Calculated properties

Q: What does DFT-r2SCAN give for the (101) facet of BaNiSn₃ [#107] (a half layer of Ba termination above Sn and Sn)?
A: The work function is 2.67 eV.

Q: What does DFT-r2SCAN give for NaMgIn(SO₄)₃ [#161]?
A: The electrons per atom (filled shells, In 5s) is 0.5, the band centre from the valence band top (filled shells, In 5s) is -7.70 eV, the electrons per atom (filled shells, In 5p) is 0.8, the band centre from the valence band top (filled shells, In 5p) is -6.18 eV, the electrons per atom (filled shells, S 3p) is 1.2 and the band centre from the valence band top (filled shells, S 3p) is -6.19 eV.

Q: What does r2SCAN+U shifted to the HSE06 gap give for ZnMo2O4 [Fd-3m]?
A: The direct absorption at 589 nm is 0.00 per μm and the efficiency of an ideal solar cell 0.5 μm thick by direct absorption is 3.3 %.

Q: What does r2SCAN+U+rVV10 give for NiTc₂O₈ [#12]?
A: The electron mass (at 6° from c) is 1.8 m_e, the electron mass (at 6° from the normal to the bc plane) is 12 m_e and the electron mass (along b) is 33 m_e.

Task: estimate the r2SCAN+rVV10 result for ThTe2I2 [C2/m].
Answer: bulk modulus 17 GPa

Q: What does DFT-r2SCAN give for La2Pd2Pt6Sb [Amm2]?
A: The shear modulus is 37.7 GPa, the Young's modulus is 104 GPa, the Poisson ratio is 0.38, the density is 13.5 g/cm³, the hydrostatic bulk modulus is 141 GPa and the universal anisotropy index is 1.5.

Q: What does DFT-r2SCAN give for Sr2Pt(OH)8 [P21/c]?
A: The r2SCAN gap without the coupling is 3.09 eV.

Task: estimate the DFT-r2SCAN result for CeNiGa₆ [#123].
Answer: states at the Fermi level per eV per atom of its element (Ce 5d) 0.29, states at the Fermi level per eV per atom of its element (Ce 4f) 1.16, states at the Fermi level per eV per atom of its element (Ni 3d) 0.25, states at the Fermi level per eV per atom of its element (Ga 4s) 0.048 and states at the Fermi level per eV per atom of its element (Ga 4p) 0.17

Task: estimate the r2SCAN+SOC result for AgCuO₂ [#12] (remark: The undoped crystal's own electrons and holes change the coefficient by 10 μV/K or more up to 10²⁰ per cm³ at 300 K, up to 10²¹ at 600 K and up to 10²¹ at 900 K, and the second set's often at heavier doping and lower temperature too. Those values, of which some even have their sign reversed, hang on the overlap, and on giving electrons and holes the same relaxation time. r2SCAN can close a real gap. HSE06 gives these bands a gap of 0.83 eV).
Answer: undoped Seebeck coefficient with scattering by density of states (300 K) -2 μV/K, undoped Seebeck coefficient with scattering by density of states (600 K) 22 μV/K and undoped Seebeck coefficient with scattering by density of states (900 K) 19 μV/K

Task: estimate the r2SCAN+U result for Cs2CdTiO4 [Pca21].
Answer: volume 20.4 Å³ per atom

Q: What does DFT-r2SCAN give for BiIn3Te2 [I4/mmm]?
A: The density is 7.36 g/cm³, the energy above competing phases is 75 meV/atom, the cohesive energy is 2.61 eV/atom and the states at Fermi level is 0.34 per eV per atom.

Q: What does DFT-r2SCAN give for HfCu₂Ag [#225]?
A: The interband ε2 (3 eV) is 12 and the interband ε2 (5 eV) is 8.3.

Q: What does DFT-PBEsol give for Mn₃Mg₂STe₄ [#160] (remark: not the ground state)?
A: The formation energy is -0.31 eV per atom.

Q: What does DFT-r2SCAN give for Gd4Zr3O12 [P-1]?
A: The Curie Weiss temperature is -13 K.

Task: estimate the DFT-r2SCAN result for RbGeH [#11].
Answer: magnetic moment 0.00 μB per atom

Task: estimate the r2SCAN+rVV10 result for neutral V_Sb in Al₂SbAs [#122] (antimony-rich environment).
Answer: unrelaxed formation energy 4.57 eV and change of net moment 1 μB

Task: estimate the DFT-HSE06 result for CaAuCuSi₂ [#119] (cell parameters taken from CaNiCuSi₂).
Answer: calculated band gap 0.00 eV

Task: estimate the r2SCAN+rVV10 result for Rb₄SiTe₄ [#137].
Answer: isochoric specific heat at 298 K 0.247 J/(g K)

Q: What does SevenNet-0 (machine-learned potential) give for CaCu₃PdZn₂ [#42] ((001) plane strained biaxially by -1.6%)?
A: The energy relative to the unstrained cell is 3.554 meV/atom and the mean in-plane stress, positive in tension is -2.366 GPa.

Q: What does DFT-r2SCAN give for HfTi4Ir5 [P4/mmm]?
A: The calculated band gap is 0.00 eV.

In experiments on MnF4 (phase not stated), the formation enthalpy is -1108 kJ/mol (298 K).
Q: What does r2SCAN+U give for MnF4 [I41md]?
A: The formation energy is -2.43 eV per atom.

Q: What does r2SCAN+U+rVV10 give for UTiCl6 [C2/m]?
A: The layer thickness between outermost nuclei is 3.56 Å, the layer spacing in the crystal is 5.47 Å and the shortest contact between layers is 3.69 Å.

Q: What does r2SCAN+SOC give for RhBO₃ [#167] (remark: The undoped crystal's own electrons and holes change the coefficient by 10 μV/K or more up to 10¹⁸ per cm³ at 900 K, and the second set's often at heavier doping and lower temperature too. Those values hang on the gap, and on giving electrons and holes the same relaxation time. r2SCAN usually makes a gap too narrow. HSE06 gives these bands a gap of 3.13 eV)?
A: The undoped conductivity over relaxation time (a, 900 K) is 0.0020 ×10¹⁸ per Ω m s and the undoped conductivity over relaxation time (c, 900 K) is 0.0021 ×10¹⁸ per Ω m s.

Q: What does PBE0 give for N_O in wurtzite ZnO [#186] (remark: the host may rearrange around N_O(+3))?
A: The metastable transition level above valence band (+3/+2) is 1.16 eV.